First-principles data

r²SCAN run on La4AuGeN (Cmcm) finished: computed band gap = 0.00 eV
HSE run on rubidium stannate (Cmcm) finished: computed band gap = 3.93 eV